| Crystal | Space group | Theory | Result |
|---|---|---|---|
| hexagonal LaMgNi | P-62m, no. 189 | r²SCAN | C11 75.7 GPa; C12 44.4 GPa; C13 48.7 GPa; C33 82.9 GPa; C44 31.2 GPa |
| AgCoF5 | C2/c | r2SCAN+U | C44 4.3 GPa; C55 26.0 GPa; C66 16.4 GPa; C15 -9.9 GPa; C25 20.8 GPa; C35 -11.6 GPa |
| monoclinic Sr2YVO6 | C2/m, no. 12 | r²SCAN | C11 270 GPa; C12 78.4 GPa; C13 110 GPa; C22 251 GPa; C23 121 GPa; C33 253 GPa |
| monoclinic Mg4In5Sn2 | P2/m, no. 10 | r²SCAN | C44 17.2 GPa; C55 10.2 GPa; C66 16.7 GPa; C15 -4.5 GPa; C25 -4.0 GPa; C35 -0.8 GPa |